Computed values

crystal  symmetry  case  functional  remark  result
Sc₅Pd₄Sn  P4/mmm  -  r²SCAN  -  spectral reflectance R(λ) at 450 nm 33 %; spectral reflectance R(λ) at 550 nm 44 %; spectral reflectance R(λ) at 633 nm 52 %; spectral reflectance R(λ) at 650 nm 55 %
Ba₃ThZr₂O₉  P3̄m1  -  r2SCAN shifted to the HSE06 gap  -  zero-frequency electronic refractive index 2.00; ε∞ 3.99; refractive index at 589 nm 2.04; long-wavelength Δn 0.003; 589 nm birefringence 0.003; Abbe number (νd) 38
Pt₂AgB  Cmcm  -  r²SCAN  -  5d orbital population per Pt atom (occupied states) 8.9; occupied Pt 5d band center relative to the Fermi level -4.01 eV; 4d orbital population per Ag atom (occupied states) 9.8; occupied Ag 4d band center relative to the Fermi level -4.44 eV; 2p orbital population per B atom (occupied states) 2.4; occupied B 2p band center relative to the Fermi level -5.71 eV
Li₄Rh₂TlIn  P4̄m2  -  r²SCAN  -  rhodium 4d density of states at the Fermi energy per eV per rhodium atom 0.52; thallium 6s density of states at the Fermi energy per eV per thallium atom 0.053; thallium 6p density of states at the Fermi energy per eV per thallium atom 0.55; indium 5s density of states at the Fermi energy per eV per indium atom 0.052; indium 5p density of states at the Fermi energy per eV per indium atom 0.56
RbLuIn₂I₆  R3  -  r²SCAN  -  elastic Debye temperature θD 59.53 K
Sr2CaSiO  P4/mmm  -  r²SCAN  -  ⟨q_Bader⟩(Sr) 1.34 e; ⟨q_Bader⟩(Ca) 1.37 e; ⟨q_Bader⟩(Si) -2.50 e; ⟨q_Bader⟩(O) -1.55 e
YBCO (Ba2YCu3O7)  -  -  BLYP  without LO-TO splitting  top zone-centre optical mode 528 cm^-1
FeSi-type RuSi  P213  electrons  HSE06 + SOC  -  Seebeck coefficient S at T = 600 K and doping concentration 1e+18 cm⁻³ -154 μV K⁻¹; Seebeck coefficient S at T = 600 K and doping concentration 1e+19 cm⁻³ -578 μV K⁻¹; Seebeck coefficient S at T = 600 K and doping concentration 1e+20 cm⁻³ -436 μV K⁻¹; Seebeck coefficient S at T = 600 K and doping concentration 1e+21 cm⁻³ -237 μV K⁻¹